Simulation summary

When PdNi3 (space group Pmm2) is calculated with DFT-r2SCAN, the energy above hull is 110 meV/atom, the cohesive energy is 4.41 eV/atom, the states at Fermi level is 1.30 per eV per atom, the unenhanced Sommerfeld coefficient is 12.24 mJ/(mol K²) and the density is 9.88 g/cm³. We ran DFT-r2SCAN on Y3Ir2In4 (space group P-6) and found that its energy above hull is 0.0 meV/atom, its cohesive energy is 4.79 eV/atom, its states at Fermi level is 0.57 per eV per atom, its unenhanced Sommerfeld coefficient is 12.15 mJ/(mol K²), its density is 9.08 g/cm³ and its formation energy with spin-orbit coupling is -0.763 eV/atom.